First-principles data

Q: What does DFT (PBEsol) give for BaSO4 (I4_1/amd, #141)?
A: The conventional cell volume (24 atoms) is 380.2 Å³.

Task: estimate the DFT (PBE) result for Co2Ti3Si3 (P6_3/mcm, #193).
Answer: cell volume V (Z = 2) 211.5 Å³ and volume per atom 13.22 Å³

Task: estimate the DFT (PBEsol) result for Zn3Co6Si2Ge (Cmmm, #65).
Answer: conventional cell volume (24 atoms) 263.9 Å³ and volume per atom 11.00 Å³

Task: estimate the revTPSS result for B6P (R-3m, #166).
Answer: unit cell volume (hexagonal axes) 364.1 Å³ and number of atoms in the cell 42

Q: What does SCAN+rVV10 give for ZrBaO3 (R-3, #148)?
A: The cell volume V (hexagonal axes, Z = 6) is 485.9 Å³.

Q: What does r2SCAN meta-GGA give for SnHgCu2SeS2Te (Cm, #8)?
A: The unit cell volume is 388.1 Å³ and the number of formula units Z is 2.

Q: What does r²SCAN+U+rVV10 give for Li4Mn3Cl10 (Cm)?
A: The conventional cell volume (Z = 8) is 2822 Å³ and the volume per atom is 20.75 Å³.

Task: estimate the WC result for B1 HfC.
Answer: unit-cell volume (8 atoms) 98.76 Å³ and volume per atom 12.34 Å³

Q: What does r2SCAN meta-GGA give for In3ZrSc (P2_1/c, #14)?
A: The volume of the unit cell is 453.0 Å³ and the number of atoms in the cell is 20.

Task: estimate the PET-OMAD-S (machine-learned potential) result for Ag2Au5Mg (I4/mmm, #139).
Answer: cell volume 268.7 Å³ and number of atoms in the cell 16

Q: What does r2SCAN meta-GGA give for InAg2PtSc4 (R-3m, #166)?
A: The volume of the conventional unit cell (hexagonal axes) is 477.6 Å³ and the number of formula units Z is 3.

Q: What does HSE06 hybrid DFT give for CaPdGeSi2 (I4mm)?
A: The volume of the unit cell is 182.8 Å³ and the number of formula units Z is 2.

Q: What does r2SCAN meta-GGA give for NiFeGe (Cmcm, #63)?
A: The volume of the unit cell is 145.4 Å³, the number of atoms in the cell is 12 and the volume per atom is 12.12 Å³.

Task: estimate the rigid-ion Morse (force field) result for ZnMg2O3 (Immm, #71).
Answer: cell volume V (12 atoms) 112.4 Å³

Q: What does DFT (PBE) give for GaSb (P4/mmm)?
A: The unit-cell volume (Z = 3) is 151.3 Å³.

Task: estimate the PET-OMat-S (machine-learned potential) result for ordered W0.75Mo0.25C (P-6m2, #187).
Answer: volume of the unit cell (8 atoms) 84.27 Å³ and volume per atom 10.53 Å³

Q: What does r2SCAN meta-GGA give for BiGa2Sb2 (P3m1, #156)?
A: The unit cell volume (60 atoms) is 1832 Å³.

Q: What does r2SCAN meta-GGA give for LuKS2 (R-3m, #166)?
A: The unit-cell volume (hexagonal axes) is 296.9 Å³ and the number of atoms in the cell is 12.

Task: estimate the r²SCAN+rVV10 result for CuPtCa2P2 (P-6m2, #187).
Answer: volume of the unit cell (Z = 1) 114.2 Å³

Task: estimate the r²SCANh result for Zn7MgSi8Sb4As12 (P1, #1).
Answer: conventional cell volume (32 atoms) 737.0 Å³

Q: What does MS-PBEl give for Heusler InCu2Y (Fm-3m, #225)?
A: The cell volume is 287.9 Å³, the number of formula units Z is 4 and the volume per atom is 18.00 Å³.

Q: What does r2SCAN meta-GGA give for Ni5O6 (R-3m, #166)?
A: The conventional cell volume (hexagonal axes) is 300.0 Å³ and the number of atoms in the cell is 33.

Task: estimate the r2SCAN meta-GGA result for MnTa5 (Cmmm, #65).
Answer: cell volume V 205.9 Å³ and number of atoms in the cell 12

Task: estimate the r²SCAN+U result for Ni13Zn3O16 (Pm-3n, #223).
Answer: unit cell volume (Z = 2) 592.0 Å³

Task: estimate the PET-MAD-S 1.6 (machine-learned potential) result for NbTaAu2Ag4Se8 (P-4m2, #115).
Answer: cell volume 467.4 Å³ and number of atoms in the cell 16

Task: estimate the r2SCAN meta-GGA result for Rh3Re2W (P2/c, #13).
Answer: cell volume V 170.5 Å³ and number of atoms in the cell 12

Q: What does DFT (PBEsol) give for SrCuAgSiSSe3 (P1)?
A: The volume of the conventional unit cell is 179.0 Å³ and the number of atoms in the cell is 8.

Task: estimate the r²SCAN+D3(BJ)-ATM result for NbSe2 (Cm, #8).
Answer: cell volume V 133.8 Å³ and number of formula units Z 2

Task: estimate the r²SCAN+rVV10 result for Cs2SeI (I4/mmm, #139).
Answer: cell volume 694.1 Å³ and number of formula units Z 4

Task: estimate the DFT (PBEsol) result for Rh2TiHf3 (P4mm, #99).
Answer: cell volume V 104.1 Å³ and number of formula units Z 1

Task: estimate the DFT (PBEsol) result for SrMgTiPt2 (I-4m2).
Answer: unit-cell volume (Z = 2) 206.7 Å³

Task: estimate the TPSS result for YbLaH2O4 (Pm, #6).
Answer: unit-cell volume (8 atoms) 94.90 Å³ and volume per atom 11.86 Å³